Ba3ZrTi2O9 (space group P4/mmm)
functional: PBEsol
unit cell volume: 199.1 Å³
number of formula units Z: 1

Na4PbSi2S6 (space group C2)
functional: r2SCAN
cell volume: 577.5 Å³
number of formula units Z: 2

Cs3AuSeS (space group R3c)
functional: PET-OMAD-S (machine-learned potential)
conventional cell volume (hexagonal axes, Z = 6): 1465 Å³

CdSnSbP (space group Cc)
functional: r2SCAN+rVV10
volume of the unit cell: 470.7 Å³
number of atoms in the cell: 16
volume per atom: 29.42 Å³

SmCo2Ge2 (space group I4/mmm)
functional: r2SCAN
cell volume: 162.6 Å³
number of formula units Z: 2
volume per atom: 16.26 Å³

GaAl4As5 (space group Cm)
functional: GFN1-xTB (tight binding)
cell volume V (20 atoms): 442.8 Å³
volume per atom: 22.14 Å³

Ca2Ta2O7 (space group P21)
functional: r2SCAN
volume of the unit cell: 561.9 Å³
number of atoms in the cell: 44
volume per atom: 12.77 Å³

Pb2Al3GaO8 (space group P1)
functional: PBEsol
volume of the unit cell (14 atoms): 201.7 Å³

DyPdZn (space group P-62m)
functional: r2SCAN
volume of the conventional unit cell: 173.2 Å³
number of formula units Z: 3

CdI2-type SiS2 (space group P-3m1)
functional: PBEsol+D3(BJ)
cell volume (3 atoms): 50.40 Å³

CoPd8 (space group I4/mmm)
functional: PET-OMat-S (machine-learned potential)
volume of the unit cell (Z = 2): 268.2 Å³

Al3BN4 (space group P-43m)
functional: MS0
unit-cell volume: 73.61 Å³
number of atoms in the cell: 8

CoGe2 (space group C2/m)
functional: PET-OMat-S (machine-learned potential)
conventional cell volume: 177.0 Å³
number of formula units Z: 4
volume per atom: 14.75 Å³

MgLa2HfO6 (space group R3)
functional: r2SCAN
remark: doubtful
unit cell volume (hexagonal axes, 30 atoms): 392.0 Å³
volume per atom: 13.07 Å³

Mg4La2PtAg (space group Amm2)
functional: PBEsol
cell volume (16 atoms): 377.5 Å³

α-BeH2 (space group Ibam)
functional: PBE+D3
unit cell volume: 258.1 Å³
number of atoms in the cell: 36